BeFePt₂ (P4/mmm) / DFT-r2SCAN / largest atomic magnetic moment: 3.33 μ_B / magnetization: 0.83 T / Fermi-level spin polarization magnitude: 32 % / FM stabilisation energy against the most favourable competing order: 20 meV per magnetic atom
B₂CrF₈In (C2/m) / DFT-HSE06 / computed lowest direct bandgap: 1.19 eV
Al(111)/β-silicon nitride-structured Si₃N₄(101̄0) interface / r²SCAN+rVV10 (remark: this method failed its lab check) / interface separation energy: 2.43 J m⁻² / interfacial work of adhesion (bounded above by 2γ of the metal): 2.06 J m⁻² / equilibrium wetting angle θeq: 0 degrees
As₂Ba₃O₁₆P₄ (C2/c), Tm substituting for Ba, Wyckoff position 4e at (0, 0.03, 0.25) / DFT-HSE06 (remark: 4f levels left out) / E(−2/−3) - E_VBM: 4.17 eV / E_CBM - E(−2/−3): 1.99 eV
Ir₅Ni₃ (I4̄m2), biaxially strained by -0.8% in the (001) plane / DFT-PBEsol / volume: 13 Å^3/atom
B2 cobalt aluminide (Pm3̄m), (111)-oriented surface, Al termination above Co / DFT-r2SCAN / WF: 4.7 eV
C₄Hf₄Zr (I4/m) / DFT-r2SCAN / stiffness matrix element C11: 402 GPa / stiffness matrix element C12: 88.8 GPa / stiffness matrix element C13: 93.1 GPa / stiffness matrix element C33: 462 GPa / stiffness matrix element C44: 143 GPa / stiffness matrix element C66: 149 GPa
tetragonal pentavanadium trisilicide / DFT (LDA) / DOS within ~0.4 eV of EF: 0.775 states/eV per atom
Co₂Ga₂La₂N (C2/m) / DFT-r2SCAN / La 5d PDOS at EF (states/eV/La atom): 0.28 / La 4f PDOS at EF (states/eV/La atom): 0.061 / Co 3d PDOS at EF (states/eV/Co atom): 0.45 / Ga 4s PDOS at EF (states/eV/Ga atom): 0.019 / Ga 4p PDOS at EF (states/eV/Ga atom): 0.26 / N 2p PDOS at EF (states/eV/N atom): 0.11
CuO₂Pt (Pmmm) / r²SCAN+U / elastic shear modulus: 25 GPa / E-modulus: 72 GPa
CuMgO₆V₂ (P2₁/c) / r²SCAN+U / crystal density: 4.32 g/cm3 / ΔE vs. competing phases: 17 meV per atom
Sc2Cr2C3 (C2/m) / DFT-r2SCAN / resistivity–mean free path product along the worst axis: 80.9 ×10⁻¹⁶ Ω m²
AlIn₂Zr₃ (P4/mmm) / DFT-PBEsol / stiffness matrix element C33: 158.8 GPa / stiffness matrix element C44: 87.97 GPa / Poisson's ratio (Voigt–Reuss–Hill average): 0.280 / longitudinal sound velocity vl (polycrystalline): 4.994 km s⁻¹ / S-wave velocity of the polycrystalline material: 2.760 km s⁻¹ / θD from the mean sound velocity: 334.9 K
sodium triniobate (NaNb₃O₈) (Ibam), electron carriers / HSE06 + spin-orbit coupling / 600 K Seebeck coefficient when doped to 1e+18 carriers per cubic centimeter: -676 μV/K / 600 K Seebeck coefficient when doped to 1e+19 carriers per cubic centimeter: -478 μV/K / 600 K Seebeck coefficient when doped to 1e+20 carriers per cubic centimeter: -281 μV/K / 600 K Seebeck coefficient when doped to 1e+21 carriers per cubic centimeter: -103 μV/K
BaCaSe2 (R3m) / r²SCAN+rVV10 shifted to the HSE06 gap / refractive index in the long-wavelength limit: 2.25 / ε∞: 5.04 / refractive index at a wavelength of 589 nm: 2.37 / long-wavelength Δn: 0.075 / birefringence (λ = 589 nm): 0.103 / constringence: 13
LaBiO2 (C2/m) / r²SCAN+rVV10 / formation energy per atom: -2.6 eV per atom
silver indium sulfide (AgInS₂) (Pna2₁), 300 K / DFT-r2SCAN / lattice thermal conductivity κL in the a direction: 0.84 W/mK / lattice thermal conductivity along the b axis: 0.88 W/mK / lattice thermal conductivity along the c axis: 1.0 W/mK
Fe3Co4Sn2 (P-3m1) / OFR2 / magnetic moment: 1.5 μB per atom
AgCo₄Nb₂W (Pmmm) / DFT-r2SCAN / crystal density: 11.05 g/cm3 / average nearest-neighbor distance: 2.570 Å / lattice parameter a: 3.727 Å / unit-cell edge length b: 3.824 Å / unit-cell parameter c: 7.521 Å / average nearest-neighbor distance at the 12-coordinate Ag site: 2.741 Å
Al₂Ru₃Sn (P4/mmm) / DFT-r2SCAN (remark: metallic, and in good metals electrons carry most of the heat) / Pugh's ductility index (B/G): 1.93 / speed of sound (longitudinal): 6.28 km s⁻¹ / transverse wave speed cT: 3.48 km s⁻¹ / average acoustic velocity: 3.87 km s⁻¹ / θ_Debye: 475 K / minimal lattice thermal conductivity (k_min): 1.3 W/mK
KSe₄TaTl₂ (I4̄2m), neutral vacant Se site, relative to the pure elements, supercell of 32 atoms / DFT-r2SCAN / defect formation enthalpy ΔHf: 4.1 eV
iron trialuminide (FeAl₃) (P4₂/mnm) / DFT-r2SCAN / slope of Eg(T) at T = 300 K: -0.18 meV/K / zero-point motion correction to the bandgap: -55 meV / band gap renormalization at 300 K: -87 meV / Eg(300 K) − Eg(0 K): -32 meV / orientationally averaged clamped-ion permittivity: 21.20
Cl₉Cs₃HgMn₂ (R3̄m) / DFT-HSE06 / computed lowest direct bandgap: 3.80 eV / computed band-gap energy (incl. SOC): 3.78 eV
Mn₅RuTa₆ (Immm) / DFT-r2SCAN / computed band gap: 0.0 eV